DFT results

Within r²SCAN+U, Tl₂UPuBr₈ (P2/m, monoclinic) is found to have a size of the spin moment per uranium atom with spin-orbit interaction included of 2.65 μ_B and a size of the spin moment per plutonium atom with spin-orbit interaction included of 4.63 μ_B.

Within r²SCAN+U, Cs2V4O9 (I-42d) is found to have a magnitude of e²qQ/h at the V site of 9.11 MHz and a highest nuclear quadrupole resonance frequency of vanadium of 1.95 MHz.